r2SCAN run on ZrTiZnAl (#99) finished: CIELAB lightness L* = 77, redness (a*) = 0.00, CIE b* = 4, chroma C* = 4
r2SCAN run on Hf₃Fe₂Zn₃ (#189) finished: CIELAB lightness L* = 79, redness (a*) = 3, CIE b* = 1, chroma C* = 3
r2SCAN run on ScAu₄Zn₆ (#187) finished: CIELAB lightness L* = 88, redness (a*) = 1, CIE b* = 2, chroma C* = 2
r²SCAN+rVV10 run on Y₄SnGeTe₂ (#119) finished: CIELAB lightness L* = 68, redness (a*) = 0.00, CIE b* = 0.00, chroma C* = 1
r2SCAN run on Mg5PdGa4 (P4/mmm) finished: CIELAB lightness L* = 93, redness (a*) = 0.00, CIE b* = 16, chroma C* = 16
r2SCAN run on Zr₅Ge₂Te (#140) finished: CIELAB lightness L* = 74, redness (a*) = 3, CIE b* = 2, chroma C* = 4
r2SCAN run on RuRh₄Pt₅ (#123) finished: CIELAB lightness L* = 90, redness (a*) = 1, CIE b* = 2, chroma C* = 2
r2SCAN run on Sc₈GeTe₄Se₃ (#166) finished: CIELAB lightness L* = 63, redness (a*) = -2, CIE b* = 7, chroma C* = 7
r2SCAN run on Pd₈Bi₂P (#71) finished: CIELAB lightness L* = 79, redness (a*) = -1, CIE b* = 8, chroma C* = 8
r2SCAN run on LaNi₂Cu (#166) finished: CIELAB lightness L* = 79, redness (a*) = 2, CIE b* = 1, chroma C* = 2
r²SCAN+rVV10 run on Sr₂RhIrGe₂ (#72) finished: CIELAB lightness L* = 72, redness (a*) = 2, CIE b* = 17, chroma C* = 17
r²SCAN+rVV10 run on La₄GeAs₂ (#122) finished: CIELAB lightness L* = 64, redness (a*) = 2, CIE b* = -8, chroma C* = 8